Simulation summary

DFT (r2SCAN) predicts that the 189Os Mössbauer spectrum of RbKOs2O8 (I-4m2) has an average isomer shift relative to a ¹⁸⁹Ir source of -2.59 mm/s. r2SCAN+rVV10 gives the 189Os Mössbauer spectrum of triclinic NH4OsCl6 (#2) an average isomer shift relative to a ¹⁸⁹Ir source of 0.14 mm/s.